Computed values

crystal & space group & case & method & remark & result & measured \\
\hline
cotunnite hafnia & - & - & mTASK & - & conduction-band effective mass 0.93 mₑ & - \\
orthorhombic CaRuIn$_{4}$ & Pmma & Ru-99 Moessbauer spectrometry & r2SCAN & - & isomer shift (IS) at the Ru site relative to Ru metal -0.56 mm/s; Ru quadrupole coupling constant 0.33 mm/s; V$_{zz}$ at the Ru nucleus 4.24 ×10²¹ V/m²; asymmetry parameter of the electric field gradient at Ru 0.20 & - \\
orthorhombic Y$_{2}$Ag & Pnma & - & r2SCAN & - & hyperbolic bandwidth 0.00 eV; ⟨ε$_{2}$^inter⟩ (800–2500 nm) 31 & - \\
Rh5PdGa4 & P4/mmm & - & r2SCAN & - & Rh 4d PDOS at E$_{F}$ (states/eV/Rh atom) 0.74; Pd 4d PDOS at E$_{F}$ (states/eV/Pd atom) 1.24; Ga 4s PDOS at E$_{F}$ (states/eV/Ga atom) 0.017; Ga 4p PDOS at E$_{F}$ (states/eV/Ga atom) 0.088 & - \\
half-Heusler ZrPtSn & - & -1.5% uniaxial strain along [001] & BEEF-vdW & - & lowest q = 0 optical phonon frequency ν$_{opt}$ (minus sign if imaginary) 159.1 cm⁻¹ & - \\
MnNi2Rh & P4/mmm & - & r2SCAN & - & V$_{zz}$ at the Mn nucleus 0.23 ×10²¹ V/m²; asymmetry parameter of the electric field gradient at Mn 0.00; magnitude of the Mn quadrupole coupling constant 1.82 MHz; frequency of the uppermost Mn NQR line 0.547 MHz; V$_{zz}$ at the Ni nucleus 1.01 ×10²¹ V/m²; asymmetry parameter of the electric field gradient at Ni 0.16 & - \\
monoclinic MnFeAs$_{4}$ & P2/m & - & r2SCAN & - & Fe–As nearest-neighbor distance 2.37 Å; Mn–As nearest-neighbor distance 2.48 Å & - \\
orthorhombic NiPd$_{6}$Zn$_{2}$ & Fmmm & - & r2SCAN & - & Pd–Zn nearest-neighbor distance 2.57 Å; Ni–Pd nearest-neighbor distance 2.59 Å & - \\
NaAg2F4 & I41/amd & - & r2SCAN & - & reflectivity at 450 nm 10 %; reflectivity at 550 nm 7 %; reflectivity at 633 nm 6 %; reflectivity at 650 nm 6 % & - \\
rhombohedral CmIrH$_{6}$ & R$\bar{3}$m & - & HSE06 & - & calculated direct gap E$_{g}$^dir 3.10 eV; bandgap calculated with spin–orbit coupling (SOC) 2.80 eV & - \\
ZrSiS(001) deposited on CaNb$_{2}$O$_{6}$(010) & - & - & r2SCAN+rVV10 & - & shortest interatomic distance across the interface 2.22 Å; interface dipole Δ 0.64 eV & - \\
Pt(001) on corundum-type Al$_{2}$O$_{3}$(0001) & - & - & r2SCAN+rVV10 & this method failed a lab check: a work of adhesion's change between two substrates & work of interfacial separation per unit area 1.33 J/m^2; work of adhesion (capped at twice the metal surface energy) 1.33 J/m^2; contact angle θ 118 deg & Pt on Al2O3: work of adhesion = 1.817 J/m² (solid metal, grain boundary groove) \\
cubic MoPt$_{3}$ & Pm$\bar{3}$m & - & r2SCAN & - & lowest q = 0 optical phonon frequency ν$_{opt}$ (minus sign if imaginary) 110.2 cm⁻¹ & - \\
Mg2ZnO3 & P-3m1 & electrons & HSE06 + SOC & - & Seebeck coefficient S at T = 900 K and doping concentration 1e+18 cm⁻³ -496 μV/K; Seebeck coefficient S at T = 900 K and doping concentration 1e+19 cm⁻³ -300 μV/K; Seebeck coefficient S at T = 900 K and doping concentration 1e+20 cm⁻³ -126 μV/K & - \\
Ca2ZnSb & Amm2 & - & r2SCAN+rVV10 & - & dip position in the reflection spectrum 430 nm; reflectivity at the dip 33 % & - \\
tetragonal Sc$_{2}$RuSn & P4/mmm & - & r2SCAN & - & shear modulus 37.7 GPa; Young modulus 99.6 GPa; Poisson's ratio ν 0.32; calculated density 6.52 g/cm3; inverse volume compressibility 87.4 GPa; A$_{U}$ 1.6 & - \\
orthorhombic strontium hydride & - & (001) surface plane & r2SCAN & - & surface energy γ 0.61 J/m^2 & - \\
trigonal Bi$_{4}$SnS$_{7}$ & P$\bar{3}$m1 & (10$\bar{1}$4) surface plane & r2SCAN+rVV10 & - & surface energy γ 0.36 J/m^2 & - \\
trigonal AlGeO$_{3}$ & P$\bar{3}$1m & at 600 K & r2SCAN & - & median mean free path of heat carriers 72 nm; median speed of heat-carrying phonons 4.6 km/s; median lifetime of the phonons responsible for heat conduction 14 ps & - \\
hexagonal Nb$_{2}$VB$_{6}$ & P6/mmm & - & r2SCAN & - & calculated density 6.36 g/cm3; formation energy with respect to competing phases 14 meV atom⁻¹; cohesive energy 6.83 eV atom⁻¹; density of states at the Fermi level 0.35 per eV per atom & - \\
cubic Cr$_{3}$Si (trichromium silicide) & Fm$\bar{3}$m & +1.6% uniaxial strain along [001], other dimensions held & r2SCAN & doubtful & lowest q = 0 optical phonon frequency ν$_{opt}$ (minus sign if imaginary) 200.8 cm⁻¹ & - \\
tetragonal Sc$_{2}$TeO$_{6}$ (scandium tellurate) & P4$_{2}$/mnm & Sc-on-Te antisite defect & DD-RSH-CAM & - & (−2/−3) triple acceptor level above the valence band 2.62 eV; (−2/−3) triple acceptor level below the conduction band 3.34 eV & - \\
tetragonal CaAg$_{8}$Ga$_{4}$ & I4/mmm & - & r2SCAN & - & resistivity × MFP, worst axis 20.1 ×10⁻¹⁶ Ω m² & - \\
BaZrIr & P4/nmm & - & r2SCAN & - & Zr–Ir nearest-neighbor distance 2.69 Å; Ba–Ir nearest-neighbor distance 3.63 Å & - \\
trigonal LiGaSi$_{5}$As$_{6}$ & P31m & - & r2SCAN & - & ΔE$_{f}$ -0.21 eV atom⁻¹ & - \\
ZnPS$_{3}$/In2Se3-oct van der Waals heterostructure & - & - & r2SCAN+rVV10 with HSE06 band edges & this method failed a lab check: barrier for holes & VBO (bottom layer relative to the top layer) -0.107 eV & - \\
Hf3CN2 & P-3m1 & - & r2SCAN & - & interband contribution to ε$_{2}$ at 3 eV 2.5; interband contribution to ε$_{2}$ at 5 eV 6.6 & - \\
tetragonal ZrMnAu$_{4}$ & P4/mmm & - & r2SCAN & - & shear modulus 40.1 GPa; Young modulus 110 GPa; Poisson's ratio ν 0.37; calculated density 14.4 g/cm3; inverse volume compressibility 142 GPa; A$_{U}$ 3.0 & - \\
trigonal Sn$_{2}$WMoS$_{8}$ & P3m1 & - & TASK & doubtful: so small a gap may close between the k-points & strong optical absorption onset E$_{onset}$ at 10 μm⁻¹ 2.015 eV; optical reflectivity at a wavelength of 589 nm 33.79 %; index of refraction n for 589 nm light 3.685; k (589 nm) 0.560; index of refraction n for 193 nm light 2.600; k (193 nm) 2.039 & - \\
rhombohedral AgScS$_{2}$ & R$\bar{3}$m & - & r2SCAN & - & conduction-band effective mass 1.50 mₑ & - \\
NaNbO3 & R3c & at 300 K & r2SCAN & - & κ$_{L}$,a 3.8 W/(m K); κ$_{L}$ along b 3.8 W/(m K); c-axis lattice thermal conductivity 3.9 W/(m K) & - \\
Sc3PbO & Pm-3m & - & HSE06 & - & ΔE$_{f}$ -1.39 eV atom⁻¹ & - \\